Computed values

Calculations on gallium bismuthide (space group P2$_1$/m, monoclinic) with r2SCAN+rVV10 yield an incompressibility of 51 GPa. Calculations on Zr$_8$C$_4$N (space group P$\bar{4}$m2, tetragonal) with SevenNet-l3i5 (machine-learned potential) yield an incompressibility of 167 GPa. With r2SCAN, we obtain for MnRuRh6 (space group P4/mmm) an incompressibility of 255 GPa. Calculations on Ba8ZnGe2 (space group C2/m) with r2SCAN yield an incompressibility of 15 GPa. With r2SCAN+rVV10, we obtain for Cd8Sb2Te5 (space group C2/c) an incompressibility of 42 GPa. Calculations on Fr3KPt2BiSb3 (space group P21/m) with r2SCAN+rVV10 yield an incompressibility of 18 GPa. Calculations on CsInBr$_3$ (space group P$\bar{1}$, triclinic) with r2SCAN+rVV10 yield an incompressibility of 10 GPa. Calculations on Y$_3$S$_4$ (space group P6$_3$/m, hexagonal) with r2SCAN yield an incompressibility of 54 GPa. Calculations on barium hexaboride (space group Pm$\bar{3}$m, cubic) with AM05 yield an incompressibility of 150 GPa. Calculations on Y3IrGa3 (space group C2/m) with r2SCAN yield an incompressibility of 86 GPa. Calculations on Y$_2$Rh$_{12}$P$_7$ (space group P$\bar{3}$, trigonal) with r2SCAN yield an incompressibility of 213 GPa. With r2SCAN, we obtain for Mn6Ni16P7 (space group Fm-3m) an incompressibility of 196 GPa. Calculations on Mg$_3$Cr$_2$Si$_3$O$_{12}$ (space group Ia$\bar{3}$d, cubic) with r2SCAN+U yield an incompressibility of 164 GPa. With r2SCAN+U, we obtain for Co$_2$Fe$_3$V(PO$_4$)$_6$ (space group P1, triclinic) an incompressibility of 143 GPa. Calculations on Sc$_4$SiCSb (space group Cmcm, orthorhombic) with r2SCAN yield an incompressibility of 92 GPa. Calculations on V2Ni5Pt5 (space group C2/m) with r2SCAN yield an incompressibility of 223 GPa.